First-principles data

[the study of doping limits (r2SCAN+rVV10, against HSE06's band edges)] Ag2In2SiSe6 in Cc: n-type doping limit below the conduction-band bottom = 0.07 eV
[r2SCAN with spin–orbit coupling] Cu3ScS3 in R-3, electrons (remark: The undoped crystal's own electrons and holes change the coefficient by 10 μV/K or more up to 10¹⁸ per cm³ at 900 K, and the second set's often at heavier doping and lower temperature too. Those values hang on the gap, and on giving electrons and holes the same relaxation time. r2SCAN usually makes a gap too narrow. HSE06 gives these bands a gap of 1.95 eV): highest power factor over relaxation time (300 K) = 17 ×10¹⁰ W/(m K² s), highest power factor over relaxation time (600 K) = 31 ×10¹⁰ W/(m K² s), highest power factor over relaxation time (900 K) = 39 ×10¹⁰ W/(m K² s)
[r2SCAN+U+rVV10] calcite-type VBO3: bulk modulus = 210 GPa
[r2SCAN with HSE06 band edges] CdBeSe2 in Pna21, N substitutional on Se (N_Se), on the 4a site, fractional coordinates 0.05, 0.6, 0.66: transition level above valence band (+1/-1) = 0.20 eV, transition level below conduction band (+1/-1) = 2.62 eV